First-principles data

m-zirconia, C_O–Ga_Zr complex by hybrid DFT (HSE06) -> metastable E(4+/3+) - E_VBM 1.25 eV, metastable E_CBM - E(4+/3+) 3.96 eV, metastable E(1+/0) - E_VBM 3.57 eV, metastable donor ionization energy (1+/0) 1.64 eV, metastable acceptor ionization energy (0/1-) 3.54 eV, metastable E_CBM - E(0/1-) 1.66 eV
InGaZnO4 (IGZO) (P2/m, monoclinic), V_In–H_i complex, an ordered alloy by DFT (r2SCAN) (remark: the host may rearrange around v_In–H_i(+1); the host may rearrange around v_In–H_i(0)) -> metastable E(1+/0) - E_VBM 0.01 eV
hexagonal lanthanum oxide (P-3m1, trigonal), Y_La–V_La complex by DFT (r2SCAN) (remark: the host may rearrange around Y_La–v_La(-1)) -> metastable E(1-/2-) - E_VBM 1.25 eV
cubic diamond (carbon), P_C–Si_C complex by hybrid DFT (HSE06) (remark: the host may rearrange around P_C–Si_C(-3)) -> metastable E(2-/3-) - E_VBM 4.84 eV, metastable E_CBM - E(2-/3-) 0.47 eV
polar orthorhombic hafnium oxide (Pca21, orthorhombic), V_Hf–H_i complex by hybrid DFT (HSE06) (remark: v_Hf–H_i(-5) may not be converged) -> metastable E(4-/5-) - E_VBM 4.12 eV, metastable E_CBM - E(4-/5-) 1.97 eV
monoclinic gallium oxide, S_O–Si_Ga complex by DFT (r2SCAN) -> metastable E(4+/3+) - E_VBM -0.56 eV, metastable E(3+/2+) - E_VBM 0.58 eV, metastable E(2+/1+) - E_VBM -0.05 eV
zircon-type hafnium silicate, F_O–H_i complex by DFT (r2SCAN) (remark: some electrons of F_O–H_i(-4) may be the host's own) -> metastable E(3-/4-) - E_VBM 5.79 eV
rutile germanium dioxide, N_O–V_O complex by hybrid DFT (HSE06) -> metastable E(3+/2+) - E_VBM 0.03 eV, metastable E_CBM - E(3+/2+) 3.71 eV, metastable E(1+/0) - E_VBM 3.49 eV, metastable donor ionization energy (1+/0) 0.25 eV, metastable acceptor ionization energy (0/1-) 2.80 eV, metastable E_CBM - E(0/1-) 0.93 eV